r²SCAN run on La2AgIn2 (C2/m, No. 12) finished: mean Bader basin volume (La) = 26.5 Å³, mean Bader basin volume (Ag) = 26.9 Å³, mean Bader basin volume (In) = 32.8 Å³
r²SCAN run on Sr2Sc2Si2O (I4/mmm, No. 139) finished: highest NQR line (O) = 0.072 MHz
mTASK run on CaMgSF2 (P4mm) (remark: doubtful) finished: hole mass (harmonic mean over directions) = 0.992 m_e
r²SCAN run on La2Ti4O11 (C2/c, No. 15) finished: isochoric specific heat at 298 K = 0.498 J/(g K)
r2SCAN+U run on nickel(II) oxalate (P21/c, No. 14), absolute temperature 300 K finished: lattice thermal conductivity (a) = 13 W/(m K), lattice thermal conductivity (b) = 5.2 W/(m K), lattice thermal conductivity (c) = 7.0 W/(m K)
r²SCAN run on Li2BiMnS4 (P2/m, No. 10) finished: magnetic moment = 0.50 μB/atom
r²SCAN run on La2Ir2Sn (Immm, No. 71) finished: states at Fermi level with spin-orbit coupling = 0.70 per eV per atom
HSE06+BSE run on Sc2Al3BN6 (R3), +3% biaxial strain in the (0001) plane, other dimensions held finished: binding energy of the lowest direct exciton = 0.642 eV, energy of the lowest bright exciton = 3.937 eV, refractive index at 589 nm with excitons = 2.531